Simulation summary

Ba2SrU3N8 (#160); r²SCAN; ratio of bulk to shear moduli (K/G): 2.53; longitudinal sound velocity: 4.12 km s⁻¹; vt: 2.09 km s⁻¹; average sound velocity: 2.35 km s⁻¹; Debye temp.: 261 K; minimum phonon thermal conductivity: 0.65 W/m·K
TbPtIn (#189); r²SCAN; ρ(300 K): 49.0 μΩ cm
BaRh3Ge6 (Cmcm); r²SCAN; reflectivity at 450 nm: 46 %; reflectivity at 550 nm: 45 %; reflectivity at 633 nm: 45 %; reflectivity at 650 nm: 45 %
stannite-type Cu2ZnGeSe4, interstitial H (H_i); r2SCAN with HSE06 band edges; transition level ε(0/+) measured from the VBM: 0.80 eV; transition level ε(0/+) measured down from the CBM: 0.01 eV
CaSe2 (#140); r²SCAN; average electron effective mass: 0.47 m0
La2MgCoTe (P4/mmm); r2SCAN+rVV10; cell volume per atom: 26.2 A^3/atom
Co9Se8 (Fm-3m); r²SCAN; Co-3d N(EF) per eV per Co atom: 0.73; Se-4p N(EF) per eV per Se atom: 0.22
Li3AlSiO5 (Pna21); r²SCAN (remark: signs depend on the cell's orientation); electronic EO coefficient r33^el: 0.49 pm/V; electronic EO coefficient r42^el: -0.13 pm/V; electronic EO coefficient r23^el: -0.13 pm/V; electronic EO coefficient r51^el: -0.04 pm/V; electronic EO coefficient r13^el: -0.04 pm/V
pre-perovskite PbTiO3 (#87), mobile electrons; HSE06 + SOC; Seebeck coefficient α for a doping density of 1e+18/cm³ at 600 K: -620 uV/K; Seebeck coefficient α for a doping density of 1e+19/cm³ at 600 K: -422 uV/K; Seebeck coefficient α for a doping density of 1e+20/cm³ at 600 K: -228 uV/K; Seebeck coefficient α for a doping density of 1e+21/cm³ at 600 K: -66 uV/K
orthorhombic PrScO3, absolute temperature 600 K; r²SCAN; third-order force as a percentage of the second-order force for classical thermal displacements: 20; percent 4-phonon contribution to τ⁻¹ of heat-carrying phonons: 14; 100 × κC/(κP + κC): 20
amorphous La2Si2O7, interstitial Al, mean over sites, Fermi level at the valence band's top, against fcc Al; r²SCAN (remark: the same calculation in HSE06 failed its lab check; a learned potential made the glass); E_f (q = +3): -8.61 eV; E_f (q = +2): -5.14 eV; E_f (q = +1): -2.08 eV
BaAgSb (P-6m2), Bi substituting for Sb (site 2 of 2), 1 in 12; GGA-PBEsol; ΔE_sub: 0.39 eV
Ca2TiMoO6 (#2); r2SCAN+U; largest spin magnetic moment in an atom-centered sphere: 1.06 μ_B
TiNbGe2As2 (#99); r²SCAN; imaginary part of the interband dielectric function at 3 eV: 28; imaginary part of the interband dielectric function at 5 eV: 16
Ni(VO)2(PO4)2 (#14); r2SCAN+U; B0: 109 GPa
Sr2ZnNbO6 (#14); HSE; largest unsigned sphere-projected magnetic moment among oxygen sites: 0.16 μ_B; largest unsigned sphere-projected magnetic moment among zinc sites: 0.12 μ_B
C28H46Mn (#2); r2SCAN+rVV10 shifted to the HSE06 gap; long-wavelength refractive index: 1.63; clamped-ion dielectric permittivity ε(∞): 2.64; refractive index at a wavelength of 589 nm: 1.64; Δn(λ → ∞): 0.027; Δn(589 nm): 0.033; Vd: 54
Ra2ScNpO6 (Fm-3m); r2SCAN+U; largest spin magnetic moment in an atom-centered sphere: 1.84 μ_B
TlCu2GaS4 (#121); r²SCAN; total DOS at the Fermi energy calculated with SOC: 0.00 per eV per atom
Nb2NiIr (#123); r²SCAN; total DOS at the Fermi energy calculated with SOC: 0.77 per eV per atom; E_coh with spin-orbit coupling: 6.30 eV per atom
KBaTiTaO6 (#160); r²SCAN (remark: without LO-TO splitting); highest-frequency Γ mode without LO–TO splitting: 848 cm-1
TlIrIO6 (#149); r²SCAN; energy above hull (E_hull): 102 meV per atom; cohesive energy: 3.62 eV per atom; D_calc: 7.00 g cm⁻³; ΔHf (incl. SOC): -0.540 eV per atom
TiPdZn (#40); r²SCAN; largest spin magnetic moment in an atom-centered sphere: 0.60 μ_B
PdAs2 (C2/c); r²SCAN; elastic modulus c11: 95.1 GPa; elastic modulus c12: 58.6 GPa; elastic modulus c13: 78.3 GPa; elastic modulus c22: 252 GPa; elastic modulus c23: 77.0 GPa; elastic modulus c33: 173 GPa